Computed values

Crystal	Symmetry	Theory	Result
InZnBa	C2/m	r2SCAN meta-GGA	unit-cell volume (12 atoms) 354.7 Å³; volume per atom 29.56 Å³
C4H12I4N2	P-1	rVV10	unit-cell volume (22 atoms) 316.0 Å³
RuZnO4	P2/c	r2SCAN meta-GGA	unit-cell volume (12 atoms) 127.4 Å³
CoCr	P4/mmm	MACE-MPA-0 (machine-learned potential)	unit-cell volume 21.77 Å³; number of atoms in the cell 2; volume per atom 10.89 Å³
AuO2	I41/amd	SevenNet-l3i5 (machine-learned potential)	unit-cell volume 176.1 Å³; number of formula units Z 4
ordered ZnS0.8Te0.2	I-4m2	Stillinger-Weber (force field)	unit-cell volume 433.6 Å³; number of atoms in the cell 20
Ba2TiGe2O8	P4bm	r2SCAN meta-GGA	unit-cell volume (Z = 2) 412.9 Å³
Cd3STe2	P3m1	PET-OMAD-S (machine-learned potential)	unit-cell volume (12 atoms) 370.8 Å³